DFT results

1. Sr3PbPoTe3 in Pm-3m: HSE06 with spin-orbit coupling ΔEg (smallest vertical gap minus band gap, HSE06 with SOC) 0.42 eV, HSE06 band gap reduction due to spin-orbit coupling 1.59 eV